Simulation summary

HSE06 predicts that AlB2-type HfB2 (+2% uniaxial strain along [1-100]) has a frequency of the lowest Γ-point optical mode (negative values denote imaginary frequencies) of 441.5 cm⁻¹. r2SCAN+D3(BJ) gives Zr2Hf3S6Se4 [No. 156] (at 2 GPa) a frequency of the lowest Γ-point optical mode (negative values denote imaginary frequencies) of 17.18 cm⁻¹. r2SCAN gives CaTa2O6 [Imm2] a frequency of the lowest Γ-point optical mode (negative values denote imaginary frequencies) of -78.90 cm⁻¹, an average ε_∞ of 4.848 and a zero-frequency electronic refractive index (directional average) of 2.202. SevenNet-l3i5 (machine-learned potential) predicts that KCO3 [No. 167] has a frequency of the lowest Γ-point optical mode (negative values denote imaginary frequencies) of 56.50 cm⁻¹. PET-OMat-S (machine-learned potential) gives CaPdZn [Imma] a frequency of the lowest Γ-point optical mode (negative values denote imaginary frequencies) of 78.60 cm⁻¹. HSE06 predicts that Rb3AsO4 [No. 173] has a frequency of the lowest Γ-point optical mode (negative values denote imaginary frequencies) of 39.50 cm⁻¹. r2SCAN predicts that CdAg2GeSe2Te2 [No. 5] (-0.5% uniaxial strain along [010]) has a frequency of the lowest Γ-point optical mode (negative values denote imaginary frequencies) of 27.97 cm⁻¹. LDA predicts that Cu3AsSe4 [P-43m] (at 0.5 GPa) has a frequency of the lowest Γ-point optical mode (negative values denote imaginary frequencies) of 52.29 cm⁻¹. GFN1-xTB (tight binding) predicts that AlGa2BP4 [No. 111] has a frequency of the lowest Γ-point optical mode (negative values denote imaginary frequencies) of 91.13 cm⁻¹. PET-OMat-S (machine-learned potential) predicts that AlGaInSb3 [No. 25] has a frequency of the lowest Γ-point optical mode (negative values denote imaginary frequencies) of 34.64 cm⁻¹, a κ_l,avg (300 K) of 10.66 W/(m K) and an orientation-averaged phonon thermal conductivity at 300 K for isotopically pure material of 10.73 W/(m K). HSE06 predicts that Sc6SiTe4S [No. 12] has a frequency of the lowest Γ-point optical mode (negative values denote imaginary frequencies) of 62.89 cm⁻¹. r2SCAN predicts that infinite-layer CuCaO2 (-0.75% uniaxial strain along [110]) has a frequency of the lowest Γ-point optical mode (negative values denote imaginary frequencies) of 140.8 cm⁻¹. PBEsol+D4 gives KTlO2 [R-3m] a frequency of the lowest Γ-point optical mode (negative values denote imaginary frequencies) of 106.7 cm⁻¹. r2SCAN predicts that SnSrS2 [No. 123] (on the lattice of CaSnS2) has a frequency of the lowest Γ-point optical mode (negative values denote imaginary frequencies) of -110.6 cm⁻¹. SevenNet-l3i5 (machine-learned potential) gives NbRuMo4 [Cmmm] a frequency of the lowest Γ-point optical mode (negative values denote imaginary frequencies) of 63.32 cm⁻¹. r2SCAN gives RuLaAs2 [No. 166] a frequency of the lowest Γ-point optical mode (negative values denote imaginary frequencies) of 111.3 cm⁻¹. PET-OMat-S (machine-learned potential) predicts that Ca2SrAs2 [No. 164] has a frequency of the lowest Γ-point optical mode (negative values denote imaginary frequencies) of 91.62 cm⁻¹. PET-OMat-S (machine-learned potential) predicts that Mn4TiZr [No. 216] has a frequency of the lowest Γ-point optical mode (negative values denote imaginary frequencies) of 154.6 cm⁻¹. r2SCAN gives GaAlMg3S6 [No. 160] a frequency of the lowest Γ-point optical mode (negative values denote imaginary frequencies) of 39.60 cm⁻¹. PBEsol predicts that Cd3Mg2S5 [No. 166] (+2% biaxial strain in the (10-10) plane) has a frequency of the lowest Γ-point optical mode (negative values denote imaginary frequencies) of 46.03 cm⁻¹. r2SCAN gives Ca3SeC3 [No. 65] a frequency of the lowest Γ-point optical mode (negative values denote imaginary frequencies) of 60.32 cm⁻¹. PBEsol gives Zn4S2SeTe [No. 6] a frequency of the lowest Γ-point optical mode (negative values denote imaginary frequencies) of 45.86 cm⁻¹. PBEsol gives Sn5SSe3Te [No. 160] (+1.5% uniaxial strain along [0001], other dimensions held) a frequency of the lowest Γ-point optical mode (negative values denote imaginary frequencies) of 10.48 cm⁻¹. MACE-MPA-0 (machine-learned potential) predicts that MgLaAg2 [R-3m] has a frequency of the lowest Γ-point optical mode (negative values denote imaginary frequencies) of 73.66 cm⁻¹.